DFT results

formula, space group, theory, result, measured
BaAg4Sn6, P-6m2, DFT-r2SCAN, E_hull 131 meV atom⁻¹; cohesive energy E_c 3.08 eV/atom; total DOS at the Fermi energy 0.38 per eV per atom; bare Sommerfeld coefficient 9.9 mJ/(mol K²); mass density 7.69 g/cm³; heat of formation with spin-orbit effects included -0.068 eV/atom, -
Rb4CrNp3S8, R-3m, r2SCAN+rVV10, E_hull 50 meV atom⁻¹; cohesive energy E_c 4.60 eV/atom; total DOS at the Fermi energy 0.16 per eV per atom; bare Sommerfeld coefficient 6.1 mJ/(mol K²); mass density 5.27 g/cm³, -
NbW, P4/nmm, DFT-r2SCAN, E_hull 10 meV atom⁻¹; cohesive energy E_c 7.25 eV/atom; total DOS at the Fermi energy 0.56 per eV per atom; bare Sommerfeld coefficient 2.64 mJ/(mol K²); mass density 13.69 g/cm³; heat of formation with spin-orbit effects included -0.037 eV/atom, -
Sr2ZnAl3, Pmm2, DFT-r2SCAN, E_hull 54 meV atom⁻¹; cohesive energy E_c 2.89 eV/atom; total DOS at the Fermi energy 0.46 per eV per atom; bare Sommerfeld coefficient 6.48 mJ/(mol K²); mass density 3.38 g/cm³, -
Ag3SeF2, Immm, DFT-r2SCAN, E_hull 0.0 meV atom⁻¹; cohesive energy E_c 3.00 eV/atom; total DOS at the Fermi energy 0.24 per eV per atom; bare Sommerfeld coefficient 3.42 mJ/(mol K²); mass density 7.28 g/cm³, -
Ag7SbSe6, R3, DFT-r2SCAN, E_hull 57 meV atom⁻¹; cohesive energy E_c 2.80 eV/atom; total DOS at the Fermi energy 0.07 per eV per atom; bare Sommerfeld coefficient 2.2 mJ/(mol K²); mass density 7.10 g/cm³; heat of formation with spin-orbit effects included -0.097 eV/atom, -
CaCuZnSi2, I-4m2, DFT-r2SCAN, E_hull 0.0 meV atom⁻¹; cohesive energy E_c 3.77 eV/atom; total DOS at the Fermi energy 0.20 per eV per atom; bare Sommerfeld coefficient 2.40 mJ/(mol K²); mass density 4.45 g/cm³, -
TiTaP, Pnma, DFT-r2SCAN, E_hull 1 meV atom⁻¹; cohesive energy E_c 6.35 eV/atom; total DOS at the Fermi energy 0.47 per eV per atom; bare Sommerfeld coefficient 3.30 mJ/(mol K²); mass density 9.35 g/cm³; heat of formation with spin-orbit effects included -1.006 eV/atom, -
CuMn(PO4)2, P21/m, r2SCAN+U, E_hull 52 meV atom⁻¹; total DOS at the Fermi energy 0.10 per eV per atom; bare Sommerfeld coefficient 2.8 mJ/(mol K²); mass density 3.52 g/cm³, -
LaCu2GeN, Cmcm, DFT-r2SCAN, E_hull 108 meV atom⁻¹; cohesive energy E_c 4.66 eV/atom; total DOS at the Fermi energy 0.35 per eV per atom; bare Sommerfeld coefficient 4.10 mJ/(mol K²); mass density 7.54 g/cm³, -
MnNi3, Cmmm, DFT-r2SCAN, E_hull 92 meV atom⁻¹; cohesive energy E_c 4.41 eV/atom; total DOS at the Fermi energy 0.68 per eV per atom; bare Sommerfeld coefficient 6.40 mJ/(mol K²); mass density 8.51 g/cm³, -
Sc2MnFeGe2C, Cm, DFT-r2SCAN, E_hull 25 meV atom⁻¹; cohesive energy E_c 5.02 eV/atom; total DOS at the Fermi energy 0.38 per eV per atom; bare Sommerfeld coefficient 6.30 mJ/(mol K²); mass density 5.70 g/cm³, -
Mg3CuAu2, Cmmm, DFT-r2SCAN, E_hull 41 meV atom⁻¹; cohesive energy E_c 3.07 eV/atom; total DOS at the Fermi energy 0.28 per eV per atom; bare Sommerfeld coefficient 3.96 mJ/(mol K²); mass density 8.75 g/cm³; heat of formation with spin-orbit effects included -0.434 eV/atom, -
ordered Sr2.5Ca0.5Mg2, P4/mmm, DFT-r2SCAN, E_hull 41 meV atom⁻¹; cohesive energy E_c 1.82 eV/atom; total DOS at the Fermi energy 0.98 per eV per atom; bare Sommerfeld coefficient 11.50 mJ/(mol K²); mass density 2.42 g/cm³, -
Sr2Ti2O5, Cmmm, r2SCAN+U, E_hull 79 meV atom⁻¹; total DOS at the Fermi energy 0.013 per eV per atom; bare Sommerfeld coefficient 0.27 mJ/(mol K²); mass density 4.89 g/cm³, -
Ti2NiPdCu2Ga2, P-4m2, DFT-r2SCAN, E_hull 16 meV atom⁻¹; cohesive energy E_c 4.40 eV/atom; total DOS at the Fermi energy 0.40 per eV per atom; bare Sommerfeld coefficient 7.52 mJ/(mol K²); mass density 8.13 g/cm³, -
Hf5In2C3, R-3m, DFT-r2SCAN, E_hull 0.0 meV atom⁻¹; cohesive energy E_c 6.83 eV/atom; total DOS at the Fermi energy 0.21 per eV per atom; bare Sommerfeld coefficient 5.1 mJ/(mol K²); mass density 11.61 g/cm³; heat of formation with spin-orbit effects included -0.892 eV/atom, -
Ni2InSnO6, R3, r2SCAN+U, E_hull 54 meV atom⁻¹; total DOS at the Fermi energy 0.20 per eV per atom; bare Sommerfeld coefficient 4.7 mJ/(mol K²); mass density 6.80 g/cm³; heat of formation with spin-orbit effects included -1.518 eV/atom, -
Zr2Pt5Si3, Cmc21, DFT-r2SCAN, E_hull 57 meV atom⁻¹; cohesive energy E_c 6.38 eV/atom; total DOS at the Fermi energy 0.36 per eV per atom; bare Sommerfeld coefficient 8.6 mJ/(mol K²); mass density 12.96 g/cm³; heat of formation with spin-orbit effects included -0.983 eV/atom, -
Ba5Sr2Ta3O15, I4, DFT-r2SCAN, E_hull 25 meV atom⁻¹; cohesive energy E_c 6.38 eV/atom; total DOS at the Fermi energy 0.36 per eV per atom; bare Sommerfeld coefficient 21.5 mJ/(mol K²); mass density 7.00 g/cm³; heat of formation with spin-orbit effects included -3.166 eV/atom, -
AuZn3, P63/mmc, DFT-r2SCAN, E_hull 17 meV atom⁻¹; cohesive energy E_c 2.12 eV/atom; total DOS at the Fermi energy 0.21 per eV per atom; bare Sommerfeld coefficient 1.96 mJ/(mol K²); mass density 11.03 g/cm³; heat of formation with spin-orbit effects included -0.173 eV/atom, AuZn3 (Pm-3n): formation enthalpy = -93.8 kJ/mol (298 K)
Ca3Cu2Sn2P4, P-3m1, r2SCAN+rVV10, E_hull 10 meV atom⁻¹; cohesive energy E_c 4.09 eV/atom; total DOS at the Fermi energy 0.04 per eV per atom; bare Sommerfeld coefficient 1.1 mJ/(mol K²); mass density 4.25 g/cm³; heat of formation with spin-orbit effects included -0.810 eV/atom, -
Y3CuAg2, P4/mmm, DFT-r2SCAN, E_hull 10 meV atom⁻¹; cohesive energy E_c 3.95 eV/atom; total DOS at the Fermi energy 0.55 per eV per atom; bare Sommerfeld coefficient 7.80 mJ/(mol K²); mass density 6.63 g/cm³, -
Ti6InGa2, P42/mnm, DFT-r2SCAN, E_hull 75 meV atom⁻¹; cohesive energy E_c 4.33 eV/atom; total DOS at the Fermi energy 0.39 per eV per atom; bare Sommerfeld coefficient 8.37 mJ/(mol K²); mass density 5.85 g/cm³, -
BiAm3Ru4O14, R-3m, DFT-r2SCAN, E_hull 8 meV atom⁻¹; cohesive energy E_c 5.30 eV/atom; total DOS at the Fermi energy 0.29 per eV per atom; bare Sommerfeld coefficient 15.2 mJ/(mol K²); mass density 9.48 g/cm³; heat of formation with spin-orbit effects included -1.936 eV/atom, -
Ca2ZnRhO5, Cmc21, DFT-r2SCAN, E_hull 47 meV atom⁻¹; cohesive energy E_c 4.91 eV/atom; total DOS at the Fermi energy 0.16 per eV per atom; bare Sommerfeld coefficient 3.42 mJ/(mol K²); mass density 5.27 g/cm³, -
La12Fe6Ge, Im-3, DFT-r2SCAN, E_hull 191 meV atom⁻¹; cohesive energy E_c 4.09 eV/atom; total DOS at the Fermi energy 1.00 per eV per atom; bare Sommerfeld coefficient 44.8 mJ/(mol K²); mass density 6.43 g/cm³, -
Pt4Sn, I4/m, DFT-r2SCAN, E_hull 88 meV atom⁻¹; cohesive energy E_c 5.42 eV/atom; total DOS at the Fermi energy 0.63 per eV per atom; bare Sommerfeld coefficient 7.45 mJ/(mol K²); mass density 18.47 g/cm³; heat of formation with spin-orbit effects included -0.195 eV/atom, -
KCu2Se2, I4/mmm, DFT-r2SCAN, E_hull 0.0 meV atom⁻¹; cohesive energy E_c 3.39 eV/atom; total DOS at the Fermi energy 0.52 per eV per atom; bare Sommerfeld coefficient 6.05 mJ/(mol K²); mass density 5.02 g/cm³, -
Sc3MgPt2, Pmc21, DFT-r2SCAN, E_hull 17 meV atom⁻¹; cohesive energy E_c 5.18 eV/atom; total DOS at the Fermi energy 0.93 per eV per atom; bare Sommerfeld coefficient 13.20 mJ/(mol K²); mass density 7.59 g/cm³; heat of formation with spin-orbit effects included -0.978 eV/atom, -
Rh2TiIn, P4/mmm, DFT-r2SCAN, E_hull 39 meV atom⁻¹; cohesive energy E_c 5.23 eV/atom; total DOS at the Fermi energy 0.58 per eV per atom; bare Sommerfeld coefficient 5.44 mJ/(mol K²); mass density 9.74 g/cm³, -
Ba3YZn4, P4/mmm, DFT-r2SCAN, E_hull 86 meV atom⁻¹; cohesive energy E_c 2.21 eV/atom; total DOS at the Fermi energy 0.62 per eV per atom; bare Sommerfeld coefficient 11.68 mJ/(mol K²); mass density 5.20 g/cm³, -